With r2SCAN meta-GGA, we obtain for Sc3TaAl8 intermetallic (R3m) an energy above hull of 31 meV/atom, a cohesive energy of 4.52 eV/atom, a states at Fermi level of 0.37 per eV per atom, an unenhanced Sommerfeld coefficient of 10.4 mJ/(mol K²), a density of 4.27 g/cm³ and a formation energy with spin-orbit coupling of -0.455 eV/atom.